rhombohedral ordered AlAs0.4Sb0.6 in R-3m, (11-20)-plane biaxial strain: -3%, cell clamped out of plane by DFT-PBEsol -> lowest optical phonon at the zone centre (negative if imaginary) 54.43 cm⁻¹
tetragonal BaMn2Sn2 in I4/mmm, +2.25% [100]/[001] shear strain by MACE-MPA-0 (machine-learned potential) -> lowest optical phonon at the zone centre (negative if imaginary) 30.74 cm⁻¹
tetragonal MgMnNi2C in P4/mmm by PET-OMat-S (machine-learned potential) (remark: not the ground state) -> lowest optical phonon at the zone centre (negative if imaginary) 134.0 cm⁻¹
tetragonal CaZrIr2 in P4/mmm by PET-OMat-S (machine-learned potential) -> lowest optical phonon at the zone centre (negative if imaginary) 83.39 cm⁻¹
rhombohedral BeMg3S3Se in R3m by DFT-PBEsol -> lowest optical phonon at the zone centre (negative if imaginary) 36.95 cm⁻¹, mean electronic relative permittivity 4.630, long-wavelength refractive index (mean over directions) 2.152, birefringence (extraordinary less ordinary index) -0.020
monoclinic C2As2F12N2Te4 in P2_1/c by HSE06+D3(BJ) -> lowest optical phonon at the zone centre (negative if imaginary) 21.70 cm⁻¹
cubic HfAuAgZn in F-43m, at the lattice parameters of HfAuCuZn by PET-OMat-S (machine-learned potential) -> lowest optical phonon at the zone centre (negative if imaginary) 115.8 cm⁻¹
rock-salt InN in Fm-3m, +3% [110] uniaxial strain, lateral dimensions fixed by SevenNet-l3i5 (machine-learned potential) -> lowest optical phonon at the zone centre (negative if imaginary) 200.3 cm⁻¹
Zr2Se in P63/mmc by GFN1-xTB (tight binding) (remark: doubtful: it relaxed to a cell whose proportions differ from the given one's by over 8%) -> lowest optical phonon at the zone centre (negative if imaginary) 37.15 cm⁻¹
tetragonal AgIn2PSe2 in I-4m2 by DFT-r2SCAN -> lowest optical phonon at the zone centre (negative if imaginary) 29.94 cm⁻¹
tetragonal Mg2HfPb in P4/mmm by DFT-HSE06 -> lowest optical phonon at the zone centre (negative if imaginary) 93.36 cm⁻¹
tetragonal ordered MgSe0.5Te0.5 in P4/mmm by DFT-PBEsol -> lowest optical phonon at the zone centre (negative if imaginary) 38.97 cm⁻¹
Cd3Zn3S2Se4 in P3m1, +0.8% uniaxial strain along [1-100] by DFT-HSE06 -> lowest optical phonon at the zone centre (negative if imaginary) 25.94 cm⁻¹
B2 CoFe, (110) biaxial strain, ε = +1.2% by DFT-HSE06 -> lowest optical phonon at the zone centre (negative if imaginary) 257.6 cm⁻¹
tetragonal CuCo2Ni in I-4m2 by EAM (force field) -> lowest optical phonon at the zone centre (negative if imaginary) 195.5 cm⁻¹
hexagonal Ag5Sn in P-62m, (0001) biaxial strain, ε = -1% by PET-OMat-S (machine-learned potential) -> lowest optical phonon at the zone centre (negative if imaginary) 52.22 cm⁻¹